Calculated properties

Task: estimate the r2SCAN+U result for MnCr$_2$F$_8$ (space group No. 121).
Answer: isochoric heat capacity (50 K) 31 J/(mol K), isochoric heat capacity (100 K) 96 J/(mol K), isochoric heat capacity (200 K) 184 J/(mol K), isochoric heat capacity (298 K) 223 J/(mol K), isochoric heat capacity (600 K) 260 J/(mol K) and isochoric heat capacity (1000 K) 268 J/(mol K)

Task: estimate the r²SCAN result for ScMg5Ga6 (space group Immm).
Answer: energy above hull 57 meV/atom, cohesive energy 2.69 eV/atom, states at Fermi level 0.34 per eV per atom, unenhanced Sommerfeld coefficient 9.7 mJ/(mol K²) and density 4.41 g/cm³

Q: What does PBEsol+DMFT give for VSn$_4$S$_{10}$ (space group No. 164)?
A: The electronic heat capacity coefficient γ is 59.41 mJ/(mol K²).

Task: estimate the r2SCAN+U+rVV10 result for CsPb$_2$NiCl$_8$ (space group No. 2).
Answer: energy above hull 99 meV/atom, states at Fermi level 0.40 per eV per atom, unenhanced Sommerfeld coefficient 11.3 mJ/(mol K²), density 4.43 g/cm³ and formation energy with spin-orbit coupling -1.235 eV/atom